Within PBEsol+DMFT, orthorhombic CoNi5 (Cmmm) is found to have a γ of 144.72 mJ/(mol K²).